First-principles data

compound  symmetry  case  theory  remark  result
YBi(PO4)2  I-4m2, #119  Bi on the Y site (Bi_Y)  r²SCAN with HSE06 band edges  further charges may be stable  ZPL energy for hole capture by the -4 charge state 4.53 eV; relaxation energy for hole capture in charge state -4 0.88 eV; mean phonon energy of the q → q + 1 hole-capture transition with q = -4 51 meV; lower-bound estimate of the Huang–Rhys parameter S for hole trapping in charge state -4 17.2; classical NMP hole-capture barrier (initial charge state -4) 3.76 eV; free-to-bound emission peak (radiative hole capture, initial q = -4) 3.65 eV
YAG (Y3Al5O12)  Ia-3d, #230  native Al interstitial (Al_i)  DD-RSH-CAM  further charges may be stable  ZPL energy for hole capture by the +2 charge state 6.50 eV; relaxation energy for hole capture in charge state +2 2.37 eV; mean phonon energy of the q → q + 1 hole-capture transition with q = +2 59 meV; lower-bound estimate of the Huang–Rhys parameter S for hole trapping in charge state +2 40.3; classical NMP hole-capture barrier (initial charge state +2) 1.80 eV; free-to-bound emission peak (radiative hole capture, initial q = +2) 4.13 eV
orthorhombic SiSe2  Ibam, #72  substitutional Br impurity at the Se site (Br_Se)  DFT-HSE06  -  ZPL energy for hole capture by the 0 charge state 1.60 eV; relaxation energy for hole capture in charge state 0 1.05 eV; mean phonon energy of the q → q + 1 hole-capture transition with q = 0 20 meV; lower-bound estimate of the Huang–Rhys parameter S for hole trapping in charge state 0 53.2; classical NMP hole-capture barrier (initial charge state 0) 0.07 eV
YSc3O6  Ia-3, #206  substitutional Mn impurity at the Sc site (Mn_Sc)  r²SCAN with HSE06 band edges  further charges may be stable  ZPL energy for hole capture by the -1 charge state 2.89 eV; relaxation energy for hole capture in charge state -1 1.25 eV; mean phonon energy of the q → q + 1 hole-capture transition with q = -1 56 meV; lower-bound estimate of the Huang–Rhys parameter S for hole trapping in charge state -1 22.5; classical NMP hole-capture barrier (initial charge state -1) 0.54 eV; free-to-bound emission peak (radiative hole capture, initial q = -1) 1.64 eV
ScVO2(SeO3)2  P21/c, #14  Sc on the vanadium site (Sc_V)  r²SCAN with HSE06 band edges  further charges may be stable  ZPL energy for hole capture by the -2 charge state 2.21 eV; relaxation energy for hole capture in charge state -2 0.95 eV; mean phonon energy of the q → q + 1 hole-capture transition with q = -2 45 meV; lower-bound estimate of the Huang–Rhys parameter S for hole trapping in charge state -2 21.0; classical NMP hole-capture barrier (initial charge state -2) 0.42 eV; free-to-bound emission peak (radiative hole capture, initial q = -2) 1.27 eV
ZnAs2O4  P21/c  interstitial As  r²SCAN+rVV10 with HSE06 band edges  -  ZPL energy for hole capture by the 0 charge state 2.51 eV; relaxation energy for hole capture in charge state 0 1.73 eV; mean phonon energy of the q → q + 1 hole-capture transition with q = 0 26 meV; classical NMP hole-capture barrier (initial charge state 0) 0.09 eV; free-to-bound emission peak (radiative hole capture, initial q = 0) 0.78 eV; luminescence band width at 300 K for capture of a hole by the defect with charge 0 0.73 eV
bixbyite In2O3  Ia-3, #206  substitutional Al impurity at the In site (Al_In), 8a (0, 0, 0)  r²SCAN with HSE06 band edges  -  zero-phonon transition energy for electron capture by the q = +1 defect 2.05 eV; relaxation energy for electron capture in charge state +1 0.80 eV; mean phonon energy E_ph for capture of an electron by the +1 charge state 51 meV; lower bound to the Huang-Rhys S factor for electron capture at a centre in charge state +1 15.6; classical barrier for electron capture by multiphonon emission at a center of charge +1 0.48 eV; emission peak energy for radiative electron capture in charge state +1 1.25 eV
aragonite-type PrBO3  -  native B interstitial (B_i)  r²SCAN with HSE06 band edges  further charges may be stable  ZPL energy for hole capture by the +1 charge state 3.69 eV; relaxation energy for hole capture in charge state +1 1.38 eV; mean phonon energy of the q → q + 1 hole-capture transition with q = +1 98 meV; lower-bound estimate of the Huang–Rhys parameter S for hole trapping in charge state +1 14.2; free-to-bound emission peak (radiative hole capture, initial q = +1) 2.30 eV
K2ThSeS2  C2/m, #12  Se vacancy defect (Vac_Se)  r²SCAN+rVV10 with HSE06 band edges  further charges may be stable  ZPL energy for hole capture by the +1 charge state 1.89 eV; relaxation energy for hole capture in charge state +1 0.73 eV; mean phonon energy of the q → q + 1 hole-capture transition with q = +1 21 meV; lower-bound estimate of the Huang–Rhys parameter S for hole trapping in charge state +1 34.1; classical NMP hole-capture barrier (initial charge state +1) 0.46 eV; free-to-bound emission peak (radiative hole capture, initial q = +1) 1.16 eV
Li4Ca(BO3)2  Pnnm, #58  substitutional La impurity at the Ca site (La_Ca)  r²SCAN with HSE06 band edges  further charges may be stable  ZPL energy for hole capture by the -1 charge state 5.71 eV; relaxation energy for hole capture in charge state -1 2.03 eV; mean phonon energy of the q → q + 1 hole-capture transition with q = -1 91 meV; classical NMP hole-capture barrier (initial charge state -1) 1.67 eV; free-to-bound emission peak (radiative hole capture, initial q = -1) 3.68 eV; luminescence band width at 300 K for capture of a hole by the defect with charge -1 1.04 eV
KAgO  I4/mmm  O vacancy  r²SCAN with HSE06 band edges  further charges may be stable  zero-phonon transition energy for electron capture by the q = +1 defect 2.23 eV; relaxation energy for electron capture in charge state +1 0.33 eV; mean phonon energy E_ph for capture of an electron by the +1 charge state 37 meV; lower bound to the Huang-Rhys S factor for electron capture at a centre in charge state +1 8.8; classical barrier for electron capture by multiphonon emission at a center of charge +1 2.74 eV; emission peak energy for radiative electron capture in charge state +1 1.90 eV
ZnAl2S4  Fd-3m  F on S's site  r²SCAN with HSE06 band edges  further charges may be stable  ZPL energy for hole capture by the -1 charge state 3.22 eV; relaxation energy for hole capture in charge state -1 1.44 eV; mean phonon energy of the q → q + 1 hole-capture transition with q = -1 23 meV; lower-bound estimate of the Huang–Rhys parameter S for hole trapping in charge state -1 62.3; classical NMP hole-capture barrier (initial charge state -1) 0.55 eV; free-to-bound emission peak (radiative hole capture, initial q = -1) 1.78 eV
InNbO4  P2/c  W on Nb's site  DD-RSH-CAM  -  ZPL energy for hole capture by the 0 charge state 4.37 eV; relaxation energy for hole capture in charge state 0 0.99 eV; mean phonon energy of the q → q + 1 hole-capture transition with q = 0 90 meV; lower-bound estimate of the Huang–Rhys parameter S for hole trapping in charge state 0 11.0; classical NMP hole-capture barrier (initial charge state 0) 2.86 eV; free-to-bound emission peak (radiative hole capture, initial q = 0) 3.37 eV
alumotantite (AlTaO4)  -  substitutional Ti impurity at the Ta site (Ti_Ta)  r²SCAN with HSE06 band edges  further charges may be stable  zero-phonon transition energy for electron capture by the q = 0 defect 3.88 eV; relaxation energy for electron capture in charge state 0 1.28 eV; mean phonon energy E_ph for capture of an electron by the 0 charge state 62 meV; lower bound to the Huang-Rhys S factor for electron capture at a centre in charge state 0 20.5; classical barrier for electron capture by multiphonon emission at a center of charge 0 1.32 eV; emission peak energy for radiative electron capture in charge state 0 2.60 eV
two-layer pseudowollastonite (CaSiO3)  C2/c  F on O's site, site 8f at 0.23 0.4 0.39  r²SCAN with HSE06 band edges  -  ZPL energy for hole capture by the -1 charge state 4.49 eV; relaxation energy for hole capture in charge state -1 2.14 eV; mean phonon energy of the q → q + 1 hole-capture transition with q = -1 61 meV; lower-bound estimate of the Huang–Rhys parameter S for hole trapping in charge state -1 35.1; classical NMP hole-capture barrier (initial charge state -1) 0.64 eV; free-to-bound emission peak (radiative hole capture, initial q = -1) 2.35 eV
La3ZnAlS7  P63  N on S's site, site 2b at 1/3 2/3 0.78  r²SCAN with HSE06 band edges  -  zero-phonon transition energy for electron capture by the q = 0 defect 2.82 eV; relaxation energy for electron capture in charge state 0 0.88 eV; mean phonon energy E_ph for capture of an electron by the 0 charge state 26 meV; lower bound to the Huang-Rhys S factor for electron capture at a centre in charge state 0 33.1; classical barrier for electron capture by multiphonon emission at a center of charge 0 1.07 eV; emission peak energy for radiative electron capture in charge state 0 1.94 eV
KH  Fm-3m, #225  Cu interstitial defect (Cu_i)  r²SCAN with HSE06 band edges  -  ZPL energy for hole capture by the -1 charge state 3.42 eV; relaxation energy for hole capture in charge state -1 1.05 eV; free-to-bound emission peak (radiative hole capture, initial q = -1) 2.37 eV; luminescence band width at 300 K for capture of a hole by the defect with charge -1 0.73 eV
Mg4Sb2O9  P-3c1  interstitial O  r²SCAN with HSE06 band edges  -  ZPL energy for hole capture by the -2 charge state 3.38 eV; relaxation energy for hole capture in charge state -2 1.39 eV; mean phonon energy of the q → q + 1 hole-capture transition with q = -2 43 meV; lower-bound estimate of the Huang–Rhys parameter S for hole trapping in charge state -2 32.4; classical NMP hole-capture barrier (initial charge state -2) 0.71 eV; free-to-bound emission peak (radiative hole capture, initial q = -2) 1.99 eV
ordered Hf0.5Zr0.5O2  Cmmm, #65  O vacancy defect (Vac_O), 4j site at (0, 0.19, 0.5)  DFT-HSE06  further charges may be stable  ZPL energy for hole capture by the +1 charge state 3.60 eV; relaxation energy for hole capture in charge state +1 1.18 eV; mean phonon energy of the q → q + 1 hole-capture transition with q = +1 52 meV; lower-bound estimate of the Huang–Rhys parameter S for hole trapping in charge state +1 22.5; classical NMP hole-capture barrier (initial charge state +1) 1.24 eV; free-to-bound emission peak (radiative hole capture, initial q = +1) 2.42 eV
3C-SiC  F-43m  Mo on Si's site  DD-RSH-CAM  -  ZPL energy for hole capture by the 0 charge state 1.32 eV; relaxation energy for hole capture in charge state 0 0.33 eV; mean phonon energy of the q → q + 1 hole-capture transition with q = 0 92 meV; lower-bound estimate of the Huang–Rhys parameter S for hole trapping in charge state 0 3.5; classical NMP hole-capture barrier (initial charge state 0) 0.75 eV; free-to-bound emission peak (radiative hole capture, initial q = 0) 0.99 eV
wurtzite BeO  P63mc  V on Be's site  DFT-HSE06  -  ZPL energy for hole capture by the 0 charge state 5.17 eV; relaxation energy for hole capture in charge state 0 1.26 eV; mean phonon energy of the q → q + 1 hole-capture transition with q = 0 102 meV; lower-bound estimate of the Huang–Rhys parameter S for hole trapping in charge state 0 12.4; classical NMP hole-capture barrier (initial charge state 0) 3.02 eV; free-to-bound emission peak (radiative hole capture, initial q = 0) 3.91 eV
ZnInGaO4  R3m  Ag on In's site  DD-RSH-CAM  -  ZPL energy for hole capture by the -1 charge state 2.58 eV; relaxation energy for hole capture in charge state -1 0.89 eV; mean phonon energy of the q → q + 1 hole-capture transition with q = -1 43 meV; lower-bound estimate of the Huang–Rhys parameter S for hole trapping in charge state -1 20.5; classical NMP hole-capture barrier (initial charge state -1) 0.80 eV; free-to-bound emission peak (radiative hole capture, initial q = -1) 1.69 eV
Sr5CaAl2O8F2  Fmm2  O vacancy, site 8c at 0 0.15 0.48  r²SCAN with HSE06 band edges  further charges may be stable  ZPL energy for hole capture by the +1 charge state 3.32 eV; relaxation energy for hole capture in charge state +1 2.20 eV; mean phonon energy of the q → q + 1 hole-capture transition with q = +1 39 meV; lower-bound estimate of the Huang–Rhys parameter S for hole trapping in charge state +1 57.0; classical NMP hole-capture barrier (initial charge state +1) 0.14 eV; free-to-bound emission peak (radiative hole capture, initial q = +1) 1.12 eV
MoSeS  P-6m2, #187  substitutional F impurity at the S site (F_S)  r²SCAN+rVV10 with HSE06 band edges  -  zero-phonon transition energy for electron capture by the q = +1 defect 0.65 eV; relaxation energy for electron capture in charge state +1 0.32 eV; mean phonon energy E_ph for capture of an electron by the +1 charge state 16 meV; lower bound to the Huang-Rhys S factor for electron capture at a centre in charge state +1 19.9; classical barrier for electron capture by multiphonon emission at a center of charge +1 0.08 eV; emission peak energy for radiative electron capture in charge state +1 0.33 eV
Cu2CdSiSe4  Pmn21, #31  substitutional In impurity at the Cd site (In_Cd)  r²SCAN with HSE06 band edges  -  ZPL energy for hole capture by the 0 charge state 1.34 eV; relaxation energy for hole capture in charge state 0 0.35 eV; mean phonon energy of the q → q + 1 hole-capture transition with q = 0 22 meV; lower-bound estimate of the Huang–Rhys parameter S for hole trapping in charge state 0 15.8; classical NMP hole-capture barrier (initial charge state 0) 0.68 eV; free-to-bound emission peak (radiative hole capture, initial q = 0) 0.98 eV
LaPS4  I41/acd, #142  substitutional Mg impurity at the La site (Mg_La), 8a (0, 0.25, 0.38)  r²SCAN+rVV10 with HSE06 band edges  -  zero-phonon transition energy for electron capture by the q = 0 defect 2.52 eV; relaxation energy for electron capture in charge state 0 0.57 eV; mean phonon energy E_ph for capture of an electron by the 0 charge state 32 meV; lower bound to the Huang-Rhys S factor for electron capture at a centre in charge state 0 17.4; classical barrier for electron capture by multiphonon emission at a center of charge 0 1.70 eV; emission peak energy for radiative electron capture in charge state 0 1.96 eV
Y2Si2O7  P21/m  Mg on Y's site  r²SCAN with HSE06 band edges  further charges may be stable  zero-phonon transition energy for electron capture by the q = 0 defect 5.23 eV; relaxation energy for electron capture in charge state 0 1.46 eV; mean phonon energy E_ph for capture of an electron by the 0 charge state 65 meV; lower bound to the Huang-Rhys S factor for electron capture at a centre in charge state 0 22.5; classical barrier for electron capture by multiphonon emission at a center of charge 0 2.42 eV; emission peak energy for radiative electron capture in charge state 0 3.76 eV
CaCrO4  I41/amd, #141  H interstitial defect (H_i)  r²SCAN with HSE06 band edges  -  ZPL energy for hole capture by the 0 charge state 2.48 eV; mean phonon energy of the q → q + 1 hole-capture transition with q = 0 89 meV; free-to-bound emission peak (radiative hole capture, initial q = 0) 1.74 eV; luminescence band width at 300 K for capture of a hole by the defect with charge 0 0.62 eV
ScAl3N4  Cm  Sc vacancy  r²SCAN with HSE06 band edges  further charges may be stable  ZPL energy for hole capture by the -2 charge state 2.68 eV; relaxation energy for hole capture in charge state -2 0.51 eV; mean phonon energy of the q → q + 1 hole-capture transition with q = -2 65 meV; lower-bound estimate of the Huang–Rhys parameter S for hole trapping in charge state -2 7.9; classical NMP hole-capture barrier (initial charge state -2) 2.30 eV; free-to-bound emission peak (radiative hole capture, initial q = -2) 2.17 eV
BaY2Si2O7F2  P-1, #2  O on the F site (O_F), Wyckoff position 2i (0.35, 0.48, 0.07)  r²SCAN with HSE06 band edges  -  zero-phonon transition energy for electron capture by the q = 0 defect 5.00 eV
Sc2In4O9  P-3c1  Mg on In's site, site 4d at 1/3 2/3 0.31  r²SCAN with HSE06 band edges  -  zero-phonon transition energy for electron capture by the q = 0 defect 3.11 eV; relaxation energy for electron capture in charge state 0 1.11 eV; mean phonon energy E_ph for capture of an electron by the 0 charge state 52 meV; lower bound to the Huang-Rhys S factor for electron capture at a centre in charge state 0 21.3; classical barrier for electron capture by multiphonon emission at a center of charge 0 0.90 eV; emission peak energy for radiative electron capture in charge state 0 2.00 eV
TmOI  P4/nmm, #129  Tm vacancy defect (Vac_Tm)  r²SCAN+rVV10 with HSE06 band edges  further charges may be stable  zero-phonon transition energy for electron capture by the q = -2 defect 3.04 eV